{"formula": "WAs₂", "sg": "C2/m, no. 12", "case": "(20-1) surface plane, slab: large", "xc": "RPBE", "RPBE adsorption energy of C [eV]": 2.78, "RPBE adsorption energy of O [eV]": 0.60, "carbon adsorption energy minus oxygen adsorption energy calculated with the RPBE functional [eV]": 2.17}